Simulation summary

- Fe3B7O14 in No. 9: r²SCAN+U mean phonon frequency (Fe) 214 cm-1, mean phonon frequency (B) 875 cm-1, mean phonon frequency (O) 595 cm-1
- glassy Hf27.7La9.1Al2.8O34.4N26: r²SCAN+rVV10 (remark: a learned potential made the glass) electronic dielectric constant 5.44, static dielectric constant 24.8
- LaS(100) on top of CaS(100): r²SCAN+rVV10 (remark: this method failed a lab check: work of separation) work of separation 1.37 J/m²
- C20H34N4O18U2 in P-1: r²SCAN + SOC r2SCAN gap with the coupling 1.23 eV
- InPt6Co in No. 123: r2SCAN meta-GGA magnetisation 0.34 T, spin polarisation at Fermi level 4 %
- Ni2Ti2GeSb in No. 122, 600 K: r2SCAN meta-GGA frequency below which heat is carried in 100 nm grains (50%) 84 cm-1, frequency below which heat is carried in 100 nm grains (90%) 186 cm-1
- zinc metasilicate in No. 161: PET-OMAD-S+D3(BJ) (machine-learned potential) lowest optical phonon at the zone centre (negative if imaginary) 109.8 cm⁻¹, mean lattice thermal conductivity at 300 K 9.440 W/(m K), lattice thermal conductivity across the c axis at 300 K 9.104 W/(m K), lattice thermal conductivity along the c axis at 300 K 10.11 W/(m K), mean lattice thermal conductivity at 300 K with a single isotope of each element 9.611 W/(m K)
- InSc4SbN2 in No. 187: r2SCAN meta-GGA resistivity times mean free path along worst axis 42.1 ×10⁻¹⁶ Ω m²
- Ba2CrZrO6 in I4/mmm: r²SCAN+U mean spins with what they induce (Cr) 2 μB
- ScLa2S3 in No. 164: r2SCAN meta-GGA electrons per atom (filled shells, La 5d) 2.1, electrons per atom (filled shells, La 4f) 0.2, band centre from the Fermi level (filled shells, La 4f) -2.46 eV, electrons per atom (filled shells, Sc 3d) 1.8, band centre from the Fermi level (filled shells, Sc 3d) -3.33 eV, electrons per atom (filled shells, S 3p) 4.6
- cubic gallium(III) phosphide, In-on-Ga substitution: HSE06 hybrid DFT net spin moment (charge 0) 0 μB
- VNbS4 in No. 12: rVV10 lattice constant a 24.57 Å, lattice constant b 3.313 Å, lattice constant c 5.721 Å, density 3.989 g/cm³, mean distance to the nearest neighbour 2.427 Å, β of the conventional cell 103.4 °